Simulation summary

Task: estimate the GGA-PBEsol result for YSc2InN4 in R3m.
Answer: lowest optical phonon at the zone centre (negative if imaginary) 99.40 cm⁻¹, mean electronic relative permittivity 10.05 and long-wavelength refractive index (mean over directions) 3.170

Task: estimate the PET-MAD-S 1.6 (machine-learned potential) result for GaIn₄P₄Sb in Imm2, No. 44.
Answer: lowest optical phonon at the zone centre (negative if imaginary) 38.24 cm⁻¹

Q: What does GGA-PBEsol give for Li2InAlSeS3 in P1 (+1.6% biaxial strain in the (001) plane)?
A: The lowest optical phonon at the zone centre (negative if imaginary) is 84.16 cm⁻¹.

Task: estimate the GGA-PBEsol result for Mg2GaSi in Amm2 (-1.5% uniaxial strain along [100]).
Answer: lowest optical phonon at the zone centre (negative if imaginary) 120.8 cm⁻¹

Q: What does PET-MAD-S 1.6 (machine-learned potential) give for Mg₃S₂Se₄Zn₃ in P3m1, No. 156?
A: The lowest optical phonon at the zone centre (negative if imaginary) is 33.78 cm⁻¹.

Task: estimate the PET-OMAD-S (machine-learned potential) result for NbRhTaTi in F-43m, No. 216.
Answer: lowest optical phonon at the zone centre (negative if imaginary) 149.0 cm⁻¹

Task: estimate the PET-MAD-S 1.6 (machine-learned potential) result for GeSi in P6₃mc, No. 186 (+0.5% equibiaxial strain in (10-10)).
Answer: lowest optical phonon at the zone centre (negative if imaginary) 64.97 cm⁻¹

Q: What does SG4 give for NbRh₂ in Fd-3m, No. 227?
A: The lowest optical phonon at the zone centre (negative if imaginary) is -120.9 cm⁻¹.

Q: What does PET-MAD-S 1.6 (machine-learned potential) give for Mo₈W in I4/mmm, No. 139 (+1.2% equibiaxial strain in (100))?
A: The lowest optical phonon at the zone centre (negative if imaginary) is 98.19 cm⁻¹.

Q: What does PET-OMAD-S (machine-learned potential) give for BeSTe₂Zn₂ in P6₃mc, No. 186 (+3% equibiaxial strain in (11-20))?
A: The lowest optical phonon at the zone centre (negative if imaginary) is 29.76 cm⁻¹.

Task: estimate the GGA-PBEsol result for CaIn4Sb2 in R-3m.
Answer: lowest optical phonon at the zone centre (negative if imaginary) 28.78 cm⁻¹

Q: What does GGA-PBEsol give for Cu₂O₃Si in Cmc2₁, No. 36?
A: The lowest optical phonon at the zone centre (negative if imaginary) is 32.72 cm⁻¹, the mean electronic relative permittivity is 4.269 and the long-wavelength refractive index (mean over directions) is 2.066.

Q: What does HISS give for AuCrO₂ in P6₃/mmc, No. 194 (remark: not the ground state)?
A: The lowest optical phonon at the zone centre (negative if imaginary) is 61.01 cm⁻¹.